Simulation summary

cubic Mg2C (#225), under uniaxial strain of -2% in the [111] direction by M06-HF → calculated band gap 5.28 eV
triclinic Bi2O5S (#1), without spin polarization by DFT-HSE06 → calculated band gap 3.67 eV
hexagonal SnTi3N2 (#194) by DFT-HSE06 → calculated band gap 0.00 eV
tetragonal SnLaZn (#129), in the unit cell of MgLaSn by HISS+SOC → calculated band gap 0.00 eV
TlPuTe2 (R-3m) by r2SCAN+rVV10 → calculated band gap 0.09 eV
monoclinic InNa3As2 (#14) by DFT-r2SCAN → calculated band gap 0.69 eV
rhombohedral CdFeLa2O6 (#148) by DFT-HSE06 (remark: doubtful: the run may have ended in a false, metastable or unconverged electronic or spin state) → calculated band gap 2.30 eV
rhombohedral SrTeO3 (#148) by r2SCAN+rVV10 → calculated band gap 3.82 eV